Calculations on Ti3Nb in Amm2, no. 38 with PBEsol+DMFT yield a largest lasting moment of a d shell in the paramagnet of 0.232 μB, a largest instantaneous moment of a d shell of 1.765 μB and a mass enhancement of the quasiparticles of 1.212.
Calculations on Rb2MoOBr5 in I4mm, no. 107 with r2SCAN+U+rVV10 shifted to the HSE06 gap yield a calculated onset above band gap of 0.11 eV, an onset of direct absorption at 10 per μm of 2.94 eV, a direct absorption at 589 nm of 0.00 per μm and an efficiency of an ideal solar cell 0.5 μm thick by direct absorption of 9.2 %.
Calculations on electron self-trapping in chalcopyrite LiAlTe2 with r2SCAN+rVV10 (remark: no self-trapped carrier was found) yield a trapping energy of 0.00 eV.
With r2SCAN meta-GGA, we obtain for Rb in Fddd a field gradient Vzz (Rb) of -0.52 ×10²¹ V/m², a field gradient's asymmetry (Rb) of 1, a quadrupole coupling size (Rb) of 1.67 MHz and a highest NQR line (Rb) of 0.962 MHz.